| crystal | symmetry | functional | result |
|---|---|---|---|
| Eu5Pt2 | C2/c | r2SCAN meta-GGA | average Bader charge of Eu 0.89 e; average Bader charge of Pt -2.22 e |
| O₄VZr | P2/c | r²SCAN+U | average Bader charge of Zr 2.71 e; average Bader charge of V 2.21 e; average Bader charge of O -1.23 e |